1. GeSi4C5 (I-4): r2SCAN+rVV10 cell volume 212.0 Å³, number of atoms in the cell 20
2. bismuthinite (bismuth sulfide) (No. 62): rev-vdW-DF2 unit cell volume 499.0 Å³, number of formula units Z 4, volume per atom 24.95 Å³
3. Fe2Pd5Au5 (C2/m): DFT-r2SCAN unit cell volume 375.4 Å³, number of atoms in the cell 24
4. CsRh₄GeSiAs (No. 129): DFT-r2SCAN volume of the conventional unit cell 329.3 Å³, number of atoms in the cell 16, volume per atom 20.58 Å³